Calculated properties

## AlCoRuTi [#47]
r2SCAN results
elastic-constant Debye temperature T_D: 582.5 K

## RuMoVTa [#99]
PBEsol results
elastic-constant Debye temperature T_D: 406.8 K

## NiPt2Ta [#59]
HSE06 results
elastic-constant Debye temperature T_D: 320.9 K

## Ru2MoSi [#123]
PBEsol results
elastic-constant Debye temperature T_D: 535.4 K

## MoAlN2 [P3m1]
PBEsol results
elastic-constant Debye temperature T_D: 557.8 K

## AlIr6Cd5 [#71]
r2SCAN results
elastic-constant Debye temperature T_D: 275.8 K

## K2NaI2Br [Immm]
vdW-DF results
elastic-constant Debye temperature T_D: 159.8 K

## yavapaiite-type SrGeP2O8 [#12]
PBEsol results
elastic-constant Debye temperature T_D: 537.4 K